Simulation summary

formula & symmetry & theory & hull distance [meV atom⁻¹] & E_coh per atom [eV atom⁻¹] & density of states at the Fermi level [per eV per atom] & bare linear specific-heat coefficient γb [mJ/(mol K²)] & theoretical density [g/cm³] \\
\hline
Zr3Co4Ga2 & C2/m & DFT-r2SCAN & 147 & 4.92 & 0.67 & 14.22 & 7.69 \\
ScTiGe & I4/mmm & DFT-r2SCAN & 17 & 4.98 & 0.52 & 3.66 & 4.90 \\